Calculated properties

With r2SCAN+rVV10, we obtain for CaIn₂P₂ (R3̄m, No. 166) an isochoric heat capacity (50 K) of 35.0 J/(mol K), an isochoric heat capacity (100 K) of 73.5 J/(mol K), an isochoric heat capacity (200 K) of 106.0 J/(mol K), an isochoric heat capacity (298 K) of 115.5 J/(mol K), an isochoric heat capacity (600 K) of 122.5 J/(mol K) and an isochoric heat capacity (1000 K) of 124.0 J/(mol K).

Calculations on lithium antimonate (LiSbO₃) (Pnna, No. 52) with r²SCAN yield an isochoric heat capacity (50 K) of 9.0 J/(mol K), an isochoric heat capacity (100 K) of 31.0 J/(mol K), an isochoric heat capacity (200 K) of 68.5 J/(mol K), an isochoric heat capacity (298 K) of 90.5 J/(mol K), an isochoric heat capacity (600 K) of 114.0 J/(mol K) and an isochoric heat capacity (1000 K) of 120.5 J/(mol K).

Calculations on BaSrSi (Pnma, No. 62) with r²SCAN yield an isochoric heat capacity (50 K) of 37.2 J/(mol K), an isochoric heat capacity (100 K) of 58.8 J/(mol K), an isochoric heat capacity (200 K) of 69.9 J/(mol K), an isochoric heat capacity (298 K) of 72.6 J/(mol K), an isochoric heat capacity (600 K) of 74.1 J/(mol K) and an isochoric heat capacity (1000 K) of 74.7 J/(mol K).

With r2SCAN+rVV10, we obtain for La₂Hf₂O₅Te₂ (I4/mmm, No. 139) an isochoric heat capacity (50 K) of 65 J/(mol K), an isochoric heat capacity (100 K) of 138 J/(mol K), an isochoric heat capacity (200 K) of 207 J/(mol K), an isochoric heat capacity (298 K) of 235 J/(mol K), an isochoric heat capacity (600 K) of 263 J/(mol K) and an isochoric heat capacity (1000 K) of 270 J/(mol K).